DFT results

Ca2ZnBiN (P4/mmm, tetragonal); DFT-r2SCAN; vibrational entropy (50 K) 22.0 J/(mol K); vibrational entropy (100 K) 61.0 J/(mol K); vibrational entropy (200 K) 124.0 J/(mol K); vibrational entropy (298 K) 168.5 J/(mol K); vibrational entropy (600 K) 251.5 J/(mol K); vibrational entropy (1000 K) 314.5 J/(mol K)
CmHCl2 (R3m, rhombohedral); r2SCAN+rVV10; vibrational entropy (50 K) 0.41 k_B per atom; vibrational entropy (100 K) 1.18 k_B per atom; vibrational entropy (200 K) 2.43 k_B per atom; vibrational entropy (298 K) 3.30 k_B per atom; vibrational entropy (600 K) 5.02 k_B per atom; vibrational entropy (1000 K) 6.42 k_B per atom
Sr8V6O19 (C2, monoclinic); r2SCAN+U; vibrational entropy (50 K) 43 J/(mol K); vibrational entropy (100 K) 182 J/(mol K); vibrational entropy (200 K) 478 J/(mol K); vibrational entropy (298 K) 723 J/(mol K); vibrational entropy (600 K) 1231 J/(mol K); vibrational entropy (1000 K) 1637 J/(mol K)
Cu3WO6 (Pa-3, cubic); DFT-r2SCAN; vibrational entropy (50 K) 21 J/(mol K); vibrational entropy (100 K) 62 J/(mol K); vibrational entropy (200 K) 145 J/(mol K); vibrational entropy (298 K) 215 J/(mol K); vibrational entropy (600 K) 365 J/(mol K); vibrational entropy (1000 K) 486 J/(mol K)
CaIn2Te4 (I422, tetragonal); r2SCAN+rVV10; vibrational entropy (50 K) 70.0 J/(mol K); vibrational entropy (100 K) 154.7 J/(mol K); vibrational entropy (200 K) 263.9 J/(mol K); vibrational entropy (298 K) 331.1 J/(mol K); vibrational entropy (600 K) 451.5 J/(mol K); vibrational entropy (1000 K) 540.4 J/(mol K)
antiperovskite Nd3InN (Pm-3m); DFT-r2SCAN; vibrational entropy (50 K) 30.0 J/(mol K); vibrational entropy (100 K) 80.0 J/(mol K); vibrational entropy (200 K) 149.0 J/(mol K); vibrational entropy (298 K) 194.5 J/(mol K); vibrational entropy (600 K) 279.0 J/(mol K); vibrational entropy (1000 K) 342.0 J/(mol K)
BaSrAg2P2 (P-3m1, trigonal); r2SCAN+rVV10; vibrational entropy (50 K) 32.4 J/(mol K); vibrational entropy (100 K) 92.4 J/(mol K); vibrational entropy (200 K) 178.2 J/(mol K); vibrational entropy (298 K) 234.0 J/(mol K); vibrational entropy (600 K) 336.0 J/(mol K); vibrational entropy (1000 K) 411.6 J/(mol K)
GeAsTe3 (P2_1/m, monoclinic); r2SCAN+rVV10; vibrational entropy (50 K) 42.0 J/(mol K); vibrational entropy (100 K) 102.0 J/(mol K); vibrational entropy (200 K) 179.5 J/(mol K); vibrational entropy (298 K) 228.0 J/(mol K); vibrational entropy (600 K) 314.0 J/(mol K); vibrational entropy (1000 K) 377.5 J/(mol K)
Pb2Sb2O7 (Ima2); DFT-r2SCAN; vibrational entropy (50 K) 33 J/(mol K); vibrational entropy (100 K) 87 J/(mol K); vibrational entropy (200 K) 187 J/(mol K); vibrational entropy (298 K) 266 J/(mol K); vibrational entropy (600 K) 434 J/(mol K); vibrational entropy (1000 K) 570 J/(mol K)
ordered Sr0.2Ca0.8Se (C2/m, monoclinic); r2SCAN+rVV10; vibrational entropy (50 K) 6.6 J/(mol K); vibrational entropy (100 K) 24.2 J/(mol K); vibrational entropy (200 K) 52.4 J/(mol K); vibrational entropy (298 K) 71.0 J/(mol K); vibrational entropy (600 K) 105.0 J/(mol K); vibrational entropy (1000 K) 130.4 J/(mol K)
CuBS2 (P2_1, monoclinic); DFT-r2SCAN; vibrational entropy (50 K) 9.6 J/(mol K); vibrational entropy (100 K) 29.6 J/(mol K); vibrational entropy (200 K) 66.8 J/(mol K); vibrational entropy (298 K) 96.0 J/(mol K); vibrational entropy (600 K) 156.8 J/(mol K); vibrational entropy (1000 K) 205.2 J/(mol K)
TlZrF5 (P2_1/c, monoclinic); DFT-r2SCAN; vibrational entropy (50 K) 38.5 J/(mol K); vibrational entropy (100 K) 81.9 J/(mol K); vibrational entropy (200 K) 156.1 J/(mol K); vibrational entropy (298 K) 212.1 J/(mol K); vibrational entropy (600 K) 324.8 J/(mol K); vibrational entropy (1000 K) 411.6 J/(mol K)
Mn3Al2Si3 (P-1, triclinic); DFT-r2SCAN; vibrational entropy (50 K) 6.4 J/(mol K); vibrational entropy (100 K) 36.8 J/(mol K); vibrational entropy (200 K) 113.6 J/(mol K); vibrational entropy (298 K) 176.8 J/(mol K); vibrational entropy (600 K) 305.6 J/(mol K); vibrational entropy (1000 K) 404.8 J/(mol K)
SnICl (Pnma, orthorhombic); r2SCAN+rVV10; vibrational entropy (50 K) 31.2 J/(mol K); vibrational entropy (100 K) 67.5 J/(mol K); vibrational entropy (200 K) 114.0 J/(mol K); vibrational entropy (298 K) 142.8 J/(mol K); vibrational entropy (600 K) 194.4 J/(mol K); vibrational entropy (1000 K) 232.5 J/(mol K)
PdNF (P-1, triclinic); r2SCAN+rVV10; vibrational entropy (50 K) 8.7 J/(mol K); vibrational entropy (100 K) 24.3 J/(mol K); vibrational entropy (200 K) 53.4 J/(mol K); vibrational entropy (298 K) 75.9 J/(mol K); vibrational entropy (600 K) 121.2 J/(mol K); vibrational entropy (1000 K) 157.2 J/(mol K)
MgRu2O6 (P321, trigonal); DFT-r2SCAN; vibrational entropy (50 K) 3.6 J/(mol K); vibrational entropy (100 K) 19.8 J/(mol K); vibrational entropy (200 K) 75.6 J/(mol K); vibrational entropy (298 K) 132.3 J/(mol K); vibrational entropy (600 K) 263.7 J/(mol K); vibrational entropy (1000 K) 372.6 J/(mol K)